DFT results

Mg4CdS5 (I-4m2) by DFT-PBEsol => unit-cell volume 459.3 Å³, number of formula units Z 2
Ba2YZrO6 (C2/m) by DFT (r2SCAN) => cell volume 318.2 Å³, number of atoms in the cell 20
IrIn2 (Fddd) by DFT (r2SCAN) => conventional cell volume (Z = 16) 959.0 Å³, volume per atom 19.98 Å³
La3Y3P2S4 (Cm) by DFT-PBEsol => unit-cell volume 553.1 Å³, number of atoms in the cell 24, volume per atom 23.04 Å³